NiRhF6 [Fm-3m] | r2SCAN+U | effective density of states in the valence band at room temperature 8.1e+20 cm⁻³ | E(VB) − E(VB−1) in the spin channel of the valence-band maximum 0.00 eV | splitting between the highest spin-up and highest spin-down valence states 0.29 eV
Gd2GeWO8 [#82] | r2SCAN meta-GGA | effective density of states in the valence band at room temperature 1.1e+21 cm⁻³ | E(VB) − E(VB−1) in the spin channel of the valence-band maximum 0.00 eV | splitting between the highest spin-up and highest spin-down valence states 0.01 eV
FeAm3O6 [#36] | r2SCAN+U | effective density of states in the valence band at room temperature 5.3e+19 cm⁻³ | E(VB) − E(VB−1) in the spin channel of the valence-band maximum 0.14 eV | splitting between the highest spin-up and highest spin-down valence states 2.30 eV
Cs2NaVBr6 [Fm-3m] | r2SCAN+U+rVV10 | effective density of states in the valence band at room temperature 3.1e+20 cm⁻³ | E(VB) − E(VB−1) in the spin channel of the valence-band maximum 0.04 eV | splitting between the highest spin-up and highest spin-down valence states 0.18 eV